Computed values

Ag2ThI8 in C2/m
functional: HSE06
computed band gap energy Eg of the free-standing monolayer: 2.47 eV

SrFeP in P4/nmm
functional: r2SCAN+rVV10
computed band gap energy Eg of the free-standing monolayer: 0.00 eV

VS₃ in P2₁/m
functional: HSE06
computed band gap energy Eg of the free-standing monolayer: 1.57 eV

Zn3In2F8 in C2/m
functional: HSE06
computed band gap energy Eg of the free-standing monolayer: 4.61 eV

Lu(NO₃)(OH)₂ in P2₁
functional: HSE06
computed band gap energy Eg of the free-standing monolayer: 5.92 eV

BiCuO₂ in P2₁/m
functional: HSE06
computed band gap energy Eg of the free-standing monolayer: 2.64 eV

C₆H₈AgBrN₂ in P2₁/c
functional: HSE06
computed band gap energy Eg of the free-standing monolayer: 4.11 eV

SiSe (silicon monoselenide) in C2
functional: HSE06
computed band gap energy Eg of the free-standing monolayer: 0.94 eV

GaSbS₃ in Pnma
functional: r2SCAN+rVV10
computed band gap energy Eg of the free-standing monolayer: 2.06 eV
computed Eg,dir (monolayer): 2.28 eV
computed monolayer bandgap with SOC: 2.03 eV

Cs3OF in P21/m
functional: HSE06
remark: The free layer's ionisation energy lies outside the usual range, so it may be wrong
computed band gap energy Eg of the free-standing monolayer: 1.21 eV